Calculated properties

PBEsol run on W3TiC4 (Amm2) finished: formation energy = -0.2 eV per atom
revPBE run on thenardite-type cadmium orthosilicate finished: isotropic shear modulus = 35.8 GPa, isotropic Young's modulus = 95.6 GPa, isotropic Poisson's ratio = 0.335, elastic constant C11 = 136 GPa, elastic constant C12 = 43.5 GPa, elastic constant C13 = 112 GPa
mBEEF run on NbPdSi (Pnma) finished: density of states within about 0.4 eV of the Fermi level = 0.533 states/eV per atom
r2SCAN run on Mn₄VNb₅ (P4/mmm, tetragonal) finished: states at the Fermi level = 0.46 per eV per atom